[SevenNet-0 (machine-learned potential)] hexagonal BiZn₂ (P6/mmm): unit cell volume (3 atoms) = 67.08 Å³
[HSE06] powellite (MoCaO₄): conventional cell volume (Z = 4) = 315.6 Å³
[r2SCAN+U] tetragonal V₃Mg₂Pb₂NaO₁₂ (I4₁/acd): unit cell volume = 2062 Å³, number of atoms in the cell = 160
[r2SCAN] rhombohedral Ir₂Ba₃O₉ (R-3m): volume of the unit cell (hexagonal axes, Z = 3) = 587.2 Å³
[PBEsol] rhombohedral Bi₂Pd₄ZrCa (R-3m): volume of the unit cell (hexagonal axes, Z = 3) = 472.6 Å³
[r2SCAN+rVV10] Y6Bi5Te7 (Pccm): volume of the conventional unit cell (36 atoms) = 1059 Å³
[r2SCAN+rVV10] triclinic GaAl₃Sc₄O₁₂ (P-1): cell volume V = 188.0 Å³, number of atoms in the cell = 20
[HSEsol] orthorhombic NbCuCs₂Se₄ (Fddd): volume of the conventional unit cell = 2116 Å³, number of formula units Z = 8